Crystal & Space group & Method & Unit cell volume [Å³] & Number of atoms in the cell \\
\hline
TlBiTiO$_4$ & P2$_1$/c & r2SCAN meta-GGA & 430.1 & 28 \\